Computed values

Compound & Space group & System & Functional & Remark & Result & measured \\
\hline
triclinic C₁₆H₁₄O₁₀ & P1̄ & - & r2SCAN+rVV10 & - & elastic modulus c24 0.6 GPa; elastic modulus c25 -2.1 GPa; elastic modulus c26 -3.4 GPa; elastic modulus c34 13.4 GPa; elastic modulus c35 -1.6 GPa; elastic modulus c36 -7.8 GPa & - \\
monoclinic La₈Zn₂In & C2/m & - & r²SCAN & - & size of the In NMR quadrupolar coupling CQ 113 MHz; highest zero-field quadrupole resonance frequency of the In nuclei 18.8 MHz & - \\
monoclinic AuCr(SO₄)₂ & C2/m & - & r2SCAN+U & - & average Au Bader charge 0.65 e; average Cr Bader charge 2.04 e; average S Bader charge 4.13 e; average O Bader charge -1.37 e & - \\
tetragonal barium oxide (BaO) & I4₁md & - & r²SCAN & - & formation enthalpy -2.6 eV atom⁻¹ & BaO (NaCl type, Fm-3m): formation enthalpy = -553.5 kJ/mol (298 K) \\
In2SiS3 & P-1 & - & r2SCAN+rVV10 & - & formation enthalpy -0.6 eV atom⁻¹ & - \\
Rb2Ga2O(BO3)2 & P21/c & - & r2SCAN shifted to the HSE06 gap & - & direct absorption onset at α = 1 μm⁻¹ 6.12 eV; theoretical absorption onset relative to the band gap 0.50 eV; direct absorption onset at α = 10 μm⁻¹ 7.06 eV; direct absorption coefficient at 589 nm 0.00 per μm; ideal PCE at 0.5 μm absorber thickness (direct transitions only) 0.0 % & - \\
orthorhombic palladium silicide (Pd₂Si) & Pnma & - & r²SCAN & - & energy below which phonons contribute half of the electrical resistivity at 77 K 9.2 meV & - \\
V2Mn4Ga3 & P-3m1 & - & r²SCAN & - & density of states at the Fermi level 0.47 per eV per atom & - \\
tetragonal Mn₂FeIr & I4̄m2 & - & r²SCAN & - & D(EF) with spin-orbit interaction 0.43 per eV per atom; atomisation energy per atom including spin-orbit effects 4.61 eV atom⁻¹ & - \\
orthorhombic CaPdSi & Pnma & - & r²SCAN & - & ρλ product along the least favorable axis 20.8 ×10⁻¹⁶ Ω m² & - \\
monoclinic Zr₂Ta₄Mo₂Si₃Ge & C2 & - & GGA-PBEsol & - & theoretical energy band gap 0.0 eV & - \\
ecandrewsite (zinc metatitanate) & - & - & GGA-PBEsol & - & V/N 10 Å^3/atom & - \\
MoNi3Pt3 & P63/m & - & r²SCAN & - & bandgap calculated with spin–orbit coupling (SOC) 0.00 eV & - \\
tetragonal InCrSeF₂ & P4/mmm & - & r²SCAN & - & electric field gradient (EFG) Vzz at indium nuclei 24.5 ×10²¹ V/m²; ηQ(In) 0.00; size of the In NMR quadrupolar coupling CQ 458 MHz; highest zero-field quadrupole resonance frequency of the In nuclei 76.4 MHz; electric field gradient (EFG) Vzz at chromium nuclei -3.77 ×10²¹ V/m²; ηQ(Cr) 0.00 & - \\
tetragonal ZrTa₃Ge₂ & I4mm & - & PET-MAD-S 1.6 (machine-learned potential) & - & frequency of the lowest Γ-point optical mode (negative values denote imaginary frequencies) 84.53 cm^-1 & - \\
CaAuAl4 & Cmcm & - & r²SCAN & - & mean Bader basin volume V_Bader of Ca 13.7 Å³; mean Bader basin volume V_Bader of Au 36.2 Å³; mean Bader basin volume V_Bader of Al 16.3 Å³ & - \\
orthorhombic Mg₂CrRh₃ & Cmmm & - & r²SCAN & - & elastic modulus c44 94.3 GPa; elastic modulus c55 95.6 GPa; elastic modulus c66 59.2 GPa & - \\
orthorhombic CsDyZnTe₃ & Cmcm & - & r2SCAN+rVV10 & - & m*_DOS (electrons) 1.2 m0; conduction-band effective DOS at room temperature 3.2e+19 cm⁻³; energy difference between the first and second conduction bands 0.23 eV; hole effective mass mh* 0.45 m0; hole density-of-states effective mass 0.74 m0; VB effective density of states at room temperature 1.6e+19 cm⁻³ & - \\
tetragonal Tl₃Ge₂Br₇ & I4/mmm & - & r2SCAN+rVV10 & - & energy above the hull (EAH) 53 meV per atom; cohesive energy per atom 2.86 eV atom⁻¹; mass per unit volume 5.57 g cm⁻³; formation energy with SOC -0.682 eV atom⁻¹ & - \\
monoclinic MgCdHgS₃ & Cm & - & r²SCAN & - & frequency of the lowest Γ-point optical mode (negative values denote imaginary frequencies) 35.13 cm^-1; orientation-averaged phonon thermal conductivity at room temperature 2.301 W/mK; mean κ_lat of the monoisotopic crystal at room temperature 2.328 W/mK & - \\
monoclinic Sm₂Ta₂O₇Cl₂ & C2/m & - & HSE & 4f levels left out & theoretical minimum direct energy gap 4.72 eV; bandgap calculated with spin–orbit coupling (SOC) 4.60 eV; theoretical direct gap Eg,dir with spin-orbit coupling included 4.64 eV & - \\
tetragonal Ga₂Se₅ & I4/m & p-type carriers & HSE06 + SOC & - & peak relaxation-time-normalized power factor at room temperature 41 ×10¹⁰ W/(m K² s); peak relaxation-time-normalized power factor at 600 K 71 ×10¹⁰ W/(m K² s); peak relaxation-time-normalized power factor at 900 K 84 ×10¹⁰ W/(m K² s) & - \\
rhombohedral Ru₂Co₃Si₁₀ & R3̄m & at 7.5 GPa & r²SCAN & - & V/N 13 Å^3/atom & - \\
tetragonal MgGaN & P4/nmm & - & r²SCAN & - & unscreened free-carrier plasma energy ħω_p 6.13 eV; smallest eigenvalue of the unscreened plasma frequency tensor 0.70 eV; energy of the lowest-lying plasmon 11.93 eV; plasmonic FOM (−Re ε/Im ε) at 633 nm 1.2; fraction of incident sunlight absorbed by an opaque specimen 37 % & - \\
cubic BiCu₃Ni₄O₁₂ & Im3̄ & - & r2SCAN+U & - & D(EF) with spin-orbit interaction 0.19 per eV per atom & - \\
NZP-type RbTi₂(PO₄)₃ & - & - & PBE0 & - & formation enthalpy -2.7 eV atom⁻¹ & - \\
orthorhombic Li₅NBr₂ & Immm & - & r²SCAN & - & Fröhlich coupling constant α for electrons 1.85; electron polaron binding energy 78 meV; electron polaron mass 0.53 m0; Fröhlich α (holes) 9.04; mean longitudinal optical phonon energy 41 meV & - \\
monoclinic SrSi₇N₁₀ & Pc & electrons in the conduction band & r2SCAN + SOC & - & Seebeck coefficient (1e+18 cm⁻³ doping, 600 K) -488 uV/K; Seebeck coefficient (1e+19 cm⁻³ doping, 600 K) -293 uV/K; Seebeck coefficient (1e+20 cm⁻³ doping, 600 K) -122 uV/K; Seebeck coefficient (1e+21 cm⁻³ doping, 600 K) -52 uV/K & - \\
cubic Cd₃BeS₄ & P4̄3m & - & r²SCAN & - & vibrational Helmholtz free energy at 50 K 40 meV per atom; vibrational Helmholtz free energy at 100 K 36 meV per atom; vibrational Helmholtz free energy at 200 K 18 meV per atom; vibrational Helmholtz free energy at 298 K -9 meV per atom; vibrational Helmholtz free energy at 600 K -134 meV per atom; vibrational Helmholtz free energy at 1000 K -359 meV per atom & - \\
monoclinic Ge₇F₁₆ & Cc & - & r2SCAN+rVV10 & - & G 13.7 GPa; elastic modulus 34.6 GPa; negative ratio of transverse to axial strain 0.26; mass per unit volume 4.09 g cm⁻³; bulk modulus −V(∂P/∂V) 24.0 GPa; elastic anisotropy index Aᵁ 0.40 & - \\
La2SiO5 & C2/c & holes & HSE06 + SOC & The holes are so heavy that they may hop rather than move in bands, which the calculation assumes & Seebeck coefficient (1e+18 cm⁻³ doping, 900 K) 835 uV/K; Seebeck coefficient (1e+19 cm⁻³ doping, 900 K) 637 uV/K; Seebeck coefficient (1e+20 cm⁻³ doping, 900 K) 438 uV/K; Seebeck coefficient (1e+21 cm⁻³ doping, 900 K) 242 uV/K & - \\
trigonal Hg₂ZnS₃ & P3m1 & electrons in the conduction band & HSE06 + SOC & - & Seebeck coefficient (1e+18 cm⁻³ doping, 600 K) -304 uV/K; Seebeck coefficient (1e+19 cm⁻³ doping, 600 K) -133 uV/K; Seebeck coefficient (1e+20 cm⁻³ doping, 600 K) -43 uV/K & - \\